Simulation summary

compound	symmetry	method	remark	result
AlMnPdTi	F4̄3m	r2SCAN	-	largest site-resolved magnetic moment 3.42 μB; spontaneous magnetization 0.00 T; spin polarization ratio at the Fermi energy (absolute value) 0.0 %; energy change from FM to the most stable non-FM ordering -95.7 meV per magnetic atom
BiNi₃S₂	I4/mmm	r2SCAN	the magnetic order is undecided	largest site-resolved magnetic moment 0.72 μB; spontaneous magnetization 0.17 T; spin polarization ratio at the Fermi energy (absolute value) 33 %; energy change from FM to the most stable non-FM ordering 1 meV per magnetic atom
Fe₂O₅Po	P4/mmm	r2SCAN+U	-	largest site-resolved magnetic moment 3.64 μB; spontaneous magnetization 0.00 T; energy change from FM to the most stable non-FM ordering -295 meV per magnetic atom
Gd₂H₃N	P3̄m1	r2SCAN	-	largest site-resolved magnetic moment 6.82 μB; spontaneous magnetization 2.49 T; spin polarization ratio at the Fermi energy (absolute value) 100 %; energy change from FM to the most stable non-FM ordering 1 meV per magnetic atom
Ba₃NiPd	R3m	r2SCAN+rVV10	-	largest site-resolved magnetic moment 0.31 μB; spontaneous magnetization 0.03 T; spin polarization ratio at the Fermi energy (absolute value) 33 %; energy change from FM to the most stable non-FM ordering 8.1 meV per magnetic atom
AlFeGa₄Sc	P4/mmm	r2SCAN	-	largest site-resolved magnetic moment 2.09 μB; spontaneous magnetization 0.00 T; spin polarization ratio at the Fermi energy (absolute value) 0.0 %; energy change from FM to the most stable non-FM ordering -192 meV per magnetic atom
Al₈Ti₅	C2/m	r2SCAN	-	largest site-resolved magnetic moment 0.21 μB; spontaneous magnetization 0.04 T; spin polarization ratio at the Fermi energy (absolute value) 0.0 %; energy change from FM to the most stable non-FM ordering 1.8 meV per magnetic atom
FeO₃Tc	P1̄	r2SCAN+U	-	largest site-resolved magnetic moment 3.35 μB; spontaneous magnetization 0.00 T; energy change from FM to the most stable non-FM ordering -132.9 meV per magnetic atom
Cl₂MnORb	I4/mcm	r2SCAN+U	-	largest site-resolved magnetic moment 3.13 μB; spontaneous magnetization 0.00 T
spinel LiMn₂O₄	-	r2SCAN	-	largest site-resolved magnetic moment 2.14 μB; spontaneous magnetization 0.89 T
Rh₃Te	I4/mmm	PBEsol	the magnetic order is undecided	largest site-resolved magnetic moment 0.13 μB; spontaneous magnetization 0.03 T; spin polarization ratio at the Fermi energy (absolute value) 15 %; energy change from FM to the most stable non-FM ordering 1 meV per magnetic atom
AuBi₃Gd₄	Pm3̄m	r2SCAN	-	largest site-resolved magnetic moment 7.25 μB; spontaneous magnetization 1.40 T; spin polarization ratio at the Fermi energy (absolute value) 100 %; energy change from FM to the most stable non-FM ordering 1 meV per magnetic atom
AgF₆Pd₂Rb	R32	HSE06	-	largest site-resolved magnetic moment 1.39 μB; spontaneous magnetization 0.00 T; energy change from FM to the most stable non-FM ordering -191 meV per magnetic atom
Ba3Ti2Tc2O11	Pm	r2SCAN+U	-	largest site-resolved magnetic moment 1.13 μB; spontaneous magnetization 0.00 T; energy change from FM to the most stable non-FM ordering -249 meV per magnetic atom
UGaGe	Cc	r2SCAN	-	largest site-resolved magnetic moment 2.55 μB; spontaneous magnetization 0.54 T; spin polarization ratio at the Fermi energy (absolute value) 32 %; energy change from FM to the most stable non-FM ordering 12 meV per magnetic atom
FeNiSb₄	P2/m	r2SCAN	-	largest site-resolved magnetic moment 1.47 μB; spontaneous magnetization 0.00 T; spin polarization ratio at the Fermi energy (absolute value) 0.0 %; energy change from FM to the most stable non-FM ordering -14 meV per magnetic atom